r2SCAN predicts that Zr4Ge3Si (Pm) has an avg. Bader vol. (Zr) of 15.4 Å3, an avg. Bader vol. (Ge) of 21.8 Å3 and an avg. Bader vol. (Si) of 21.0 Å3. r2SCAN predicts that La12ZnSn3 (P4/mmm) has an avg. Bader vol. (La) of 29.2 Å3, an avg. Bader vol. (Zn) of 33.2 Å3 and an avg. Bader vol. (Sn) of 41.5 Å3. r2SCAN predicts that AgZr2TeO8 (C2/m) has an avg. Bader vol. (Ag) of 14.7 Å3, an avg. Bader vol. (Zr) of 10.4 Å3, an avg. Bader vol. (Te) of 8.3 Å3 and an avg. Bader vol. (O) of 13.3 Å3. r²SCAN+U gives KNiPaO4 (Imma) an avg. Bader vol. (K) of 18.2 Å3, an avg. Bader vol. (Ni) of 10.6 Å3, an avg. Bader vol. (Pa) of 16.8 Å3 and an avg. Bader vol. (O) of 15.1 Å3. r2SCAN gives Hf3NiGe3 (C2/m) an avg. Bader vol. (Hf) of 14.9 Å3, an avg. Bader vol. (Ni) of 14.1 Å3 and an avg. Bader vol. (Ge) of 19.8 Å3. r2SCAN gives FeCu2Al3 (P4/mmm) an avg. Bader vol. (Fe) of 19.3 Å3, an avg. Bader vol. (Cu) of 17.4 Å3 and an avg. Bader vol. (Al) of 6.9 Å3.